Computed values

Crystal	Space group	Method	Energy separation between the spin-up and spin-down valence band maxima [eV]	abs(E_CBM↑ − E_CBM↓) [eV]	VBM quasiparticle weight Z	Z(CBM)
Cu2OF2	Ibam	GW (G0W0@HSE06)	0.28	1.02	0.76	0.72